Simulation summary

Task: estimate the r2SCAN+rVV10 and HSE06 result for copper(II) thiocyanate (Cu(SCN)2) (space group P-1).
Answer: high-frequency relative permittivity 4.36, vibrational part of the static dielectric constant 2.23, refractive index 2.09, optical birefringence 0.894, sub-bandgap reflectance 0.124 and optical polarizability 14.7 Å³ per formula unit

Task: estimate the r2SCAN result for MgZn2F6 (space group P4_2/mnm).
Answer: high-frequency relative permittivity 2.25, vibrational part of the static dielectric constant 4.38, refractive index 1.50, optical birefringence 0.027, sub-bandgap reflectance 0.040 and optical polarizability 7.13 Å³ per formula unit

Task: estimate the r2SCAN result for Zn2InPN4 (space group Pmn2_1).
Answer: high-frequency relative permittivity 5.42, vibrational part of the static dielectric constant 5.36, refractive index 2.33, optical birefringence 0.075, sub-bandgap reflectance 0.159 and optical polarizability 13.1 Å³ per formula unit

Q: What does HSE06 give for KNOF2 (space group Pnma)?
A: The high-frequency relative permittivity is 2.18, the refractive index is 1.48, the optical birefringence is 0.106, the sub-bandgap reflectance is 0.037 and the optical polarizability is 5.28 Å³ per formula unit.

Task: estimate the r2SCAN and HSE06 result for Gd2ReO5 (space group P4/n).
Answer: high-frequency relative permittivity 4.79, vibrational part of the static dielectric constant 15.3, refractive index 2.19, optical birefringence 0.029, sub-bandgap reflectance 0.139 and optical polarizability 14.0 Å³ per formula unit

Task: estimate the HSE06 result for BaTeS3 (space group Pna2_1).
Answer: high-frequency relative permittivity 6.13, refractive index 2.48, optical birefringence 0.105, sub-bandgap reflectance 0.180 and optical polarizability 21.5 Å³ per formula unit

Q: What does r2SCAN give for K2SO4 (space group Pnma)?
A: The high-frequency relative permittivity is 2.28, the vibrational part of the static dielectric constant is 3.94, the refractive index is 1.51, the optical birefringence is 0.006, the sub-bandgap reflectance is 0.041 and the optical polarizability is 7.67 Å³ per formula unit.
Measurements on it find a refractive index of 1.494 (arcanite, at 589 nm) and a size of the birefringence of 0.004.

Q: What does PBEsol+U give for ZrNbO4 (space group I4_1md)?
A: The high-frequency relative permittivity is 5.60, the vibrational part of the static dielectric constant is 36.0, the refractive index is 2.37, the optical birefringence is 0.071, the sub-bandgap reflectance is 0.165 and the optical polarizability is 10.7 Å³ per formula unit.

Task: estimate the r2SCAN and r2SCAN+rVV10 result for germanium monoxide (GeO) (space group Pbcm) (remark: has imaginary modes).
Answer: high-frequency relative permittivity 5.62, refractive index 2.37, optical birefringence 0.236, sub-bandgap reflectance 0.165, optical polarizability 4.30 Å³ per formula unit and max. polar LO freq. 671 cm⁻¹
In the lab, GeO (amorphous) shows a refractive index of 1.78.

Task: estimate the r2SCAN result for Cu2CdGeSe2S2 (space group Fmm2).
Answer: high-frequency relative permittivity 9.60, vibrational part of the static dielectric constant 2.82, refractive index 3.10, optical birefringence 0.177, sub-bandgap reflectance 0.262 and optical polarizability 30.3 Å³ per formula unit

Q: What does r2SCAN and HSE06 give for MgPd2F8 (space group C2/m)?
A: The high-frequency relative permittivity is 3.18, the vibrational part of the static dielectric constant is 3.02, the refractive index is 1.78, the optical birefringence is 0.279, the sub-bandgap reflectance is 0.079 and the optical polarizability is 13.6 Å³ per formula unit.

Q: What does HSE06, on the structure from r2SCAN+U give for AlCr2V3O12 (space group C2/m)?
A: The high-frequency relative permittivity is 5.16.

Task: estimate the HSE06 result for C10H10CuN6O6 (space group P-1).
Answer: high-frequency relative permittivity 2.69, refractive index 1.64, optical birefringence 0.240, sub-bandgap reflectance 0.059 and optical polarizability 29.8 Å³ per formula unit

Task: estimate the r2SCAN result for Ba7Pt(BO3)6 (space group R-3).
Answer: high-frequency relative permittivity 3.42, vibrational part of the static dielectric constant 7.70, refractive index 1.85, optical birefringence 0.027, sub-bandgap reflectance 0.089 and optical polarizability 50.1 Å³ per formula unit

Q: What does HSE06 give for Lu4Zr3O12 (space group P-1)?
A: The high-frequency relative permittivity is 4.01, the refractive index is 2.00, the optical birefringence is 0.048, the sub-bandgap reflectance is 0.112 and the optical polarizability is 28.9 Å³ per formula unit.

Q: What does r2SCAN give for HP-Bi2O3 (space group P31c)?
A: The high-frequency relative permittivity is 6.38, the vibrational part of the static dielectric constant is 32.8, the refractive index is 2.53, the optical birefringence is 0.038, the sub-bandgap reflectance is 0.187 and the optical polarizability is 12.3 Å³ per formula unit.
Measurements on Bi2O3 (P21/c) find a refractive index of 2.45 (at 589 nm).

Task: estimate the HSE06 result for CdBeSe2 (space group I-42d).
Answer: high-frequency relative permittivity 5.99, refractive index 2.45, optical birefringence 0.082, sub-bandgap reflectance 0.176 and optical polarizability 13.2 Å³ per formula unit

Task: estimate the HSE06 result for CaSc2TiO6 (space group R3).
Answer: high-frequency relative permittivity 4.14, refractive index 2.03, optical birefringence 0.066, sub-bandgap reflectance 0.116 and optical polarizability 14.5 Å³ per formula unit

Task: estimate the HSE06 result for Ba2GaSbO (space group P2_1/m).
Answer: high-frequency relative permittivity 9.30, refractive index 3.05, optical birefringence 0.686, sub-bandgap reflectance 0.256 and optical polarizability 26.2 Å³ per formula unit

Q: What does HSE06 give for Ag7Zr6F31 (space group R-3)?
A: The high-frequency relative permittivity is 2.74, the refractive index is 1.66, the optical birefringence is 0.008, the sub-bandgap reflectance is 0.061 and the optical polarizability is 48.1 Å³ per formula unit.

Q: What does r2SCAN and r2SCAN+rVV10 give for K4CdAs2 (space group R-3m)?
A: The high-frequency relative permittivity is 4.74, the vibrational part of the static dielectric constant is 2.99, the refractive index is 2.18, the optical birefringence is 0.413, the sub-bandgap reflectance is 0.137 and the optical polarizability is 34.8 Å³ per formula unit.

Q: What does HSE06 give for La3MgAlSe7 (space group P63)?
A: The high-frequency relative permittivity is 6.80, the refractive index is 2.61, the optical birefringence is 0.015, the sub-bandgap reflectance is 0.199 and the optical polarizability is 48.7 Å³ per formula unit.

Task: estimate the r2SCAN result for LiHoMgWN4 (space group Pc).
Answer: high-frequency relative permittivity 5.24, min. optical phonon freq. (Γ point) 82 cm⁻¹, maximum phonon frequency ω_max at Γ (with NAC) 896 cm⁻¹ and average frequency of the IR-active modes 287 cm⁻¹

Task: estimate the r2SCAN result for barium tantalum oxynitride (BaTaO2N) (space group P4/mmm) (remark: has imaginary modes).
Answer: high-frequency relative permittivity 8.12, refractive index 2.85, optical birefringence 0.919, sub-bandgap reflectance 0.231, optical polarizability 11.6 Å³ per formula unit and max. polar LO freq. 739 cm⁻¹

Task: estimate the r2SCAN result for Sr2ZrO4 (space group Pbam).
Answer: high-frequency relative permittivity 3.80, vibrational part of the static dielectric constant 22.0, refractive index 1.95, optical birefringence 0.092, sub-bandgap reflectance 0.104 and optical polarizability 12.1 Å³ per formula unit

Task: estimate the r2SCAN+U and HSE06 result for Ce2Si2O7 (space group P21/c).
Answer: high-frequency relative permittivity 3.13, vibrational part of the static dielectric constant 9.86, refractive index 1.77, optical birefringence 0.010, sub-bandgap reflectance 0.077 and optical polarizability 15.4 Å³ per formula unit
When Ce2Si2O7 (phase not stated) is measured, the refractive index is 1.77 (at 589 nm).

Q: What does HSE06 give for La2MoO6 (space group C2/c)?
A: The high-frequency relative permittivity is 4.09, the refractive index is 2.02, the optical birefringence is 0.065, the sub-bandgap reflectance is 0.114 and the optical polarizability is 16.1 Å³ per formula unit.

Q: What does HSE06 give for CaYO(BO3) (space group Pnma)?
A: The high-frequency relative permittivity is 3.01, the refractive index is 1.73, the optical birefringence is 0.045, the sub-bandgap reflectance is 0.072 and the optical polarizability is 8.59 Å³ per formula unit.

Q: What does HSE06 give for farringtonite-type cobalt(II) phosphate?
A: The high-frequency relative permittivity is 2.87, the refractive index is 1.69, the optical birefringence is 0.053, the sub-bandgap reflectance is 0.066 and the optical polarizability is 14.7 Å³ per formula unit.

Task: estimate the r2SCAN and r2SCAN+rVV10 result for Tl2SiS3 (space group P-1).
Answer: high-frequency relative permittivity 6.28, vibrational part of the static dielectric constant 11.5, refractive index 2.51, optical birefringence 0.207, sub-bandgap reflectance 0.184 and optical polarizability 23.6 Å³ per formula unit

Q: What does r2SCAN give for Na8TiAs4 (space group Fd-3m)?
A: The high-frequency relative permittivity is 5.84, the vibrational part of the static dielectric constant is 4.12, the refractive index is 2.42, the optical birefringence is 0.000, the sub-bandgap reflectance is 0.172 and the optical polarizability is 47.5 Å³ per formula unit.

Q: What does HSE06 give for CaPdTeO6 (space group P-31c)?
A: The high-frequency relative permittivity is 4.30, the refractive index is 2.07, the optical birefringence is 0.450, the sub-bandgap reflectance is 0.122 and the optical polarizability is 14.6 Å³ per formula unit.